DFT results

At the r²SCAN level, Hf2ZrTiN4 [C2/m] (+2% uniaxial strain along [100], other dimensions held) shows a DOS within ~0.2 eV of E$_F$ of 0.361 states/eV per atom, an energy relative to the unstrained structure of 6.007 meV atom⁻¹ and a uniaxial stress (tension positive) of 8.758 GPa.

At the r2SCAN+rVV10 level, Ba$_2$MgAsP [Cmc2$_1$] (at 600 K) shows a frequency ω at which the normalized cumulative κ$_L$ reaches 50% of 37 cm-1 and a frequency ω at which the normalized cumulative κ$_L$ reaches 90% of 140 cm-1.

At the r²SCAN level, Ba$_2$Pd$_6$InP [R$\bar{3}$m] shows a partial DOS of Ba 5d states at E$_F$ per eV and Ba atom of 0.069, a partial DOS of Pd 4d states at E$_F$ per eV and Pd atom of 0.11, a partial DOS of In 5s states at E$_F$ per eV and In atom of 0.001, a partial DOS of In 5p states at E$_F$ per eV and In atom of 0.056 and a partial DOS of P 3p states at E$_F$ per eV and P atom of 0.20.

At the HSE06 level, Y$_3$CoAl$_3$Sn$_2$ [P$\bar{6}$2m] shows a mean atomic volume of 21.2 Å³/atom.

According to r2SCAN+rVV10, Sr$_2$LaGaSe$_5$ [Cmc2$_1$] has an average atomic basin volume of strontium from Bader analysis of 19.6 Å^3, an average atomic basin volume of lanthanum from Bader analysis of 21.6 Å^3, an average atomic basin volume of gallium from Bader analysis of 14.7 Å^3 and an average atomic basin volume of selenium from Bader analysis of 35.2 Å^3.

According to r2SCAN+rVV10 with HSE06 band edges, a Mg dopant on a Li site in NaLi$_2$CuBr$_4$ [I$\bar{4}$2m] has an E$_{ZPL}$ (hole capture, initial charge 0) of 3.12 eV, a Franck–Condon relaxation energy on hole trapping by the 0 charge state of 1.79 eV, a mean phonon energy of the q → q + 1 hole-capture transition with q = 0 of 18 meV, a lower bound on the Huang–Rhys factor S for hole capture in charge state 0 of 99.9, a classical barrier height E$_b$ for nonradiative h⁺ capture at q = 0 of 0.25 eV and a luminescence band maximum for radiative capture of a hole by the defect with charge 0 of 1.33 eV.

According to derived from DFT (r2SCAN), K$_8$SrCaW$_4$ReO$_{20}$(AsO$_4$) [P1] (start: r²SCAN) has a starting DFT (r2SCAN) gap for G0W0 of 2.83 eV.

According to r2SCAN+rVV10, spinel MgSc$_2$Se$_4$ [Fd$\bar{3}$m] has a shear modulus of elasticity of 23 GPa and a Young's modulus (Y) of 61 GPa.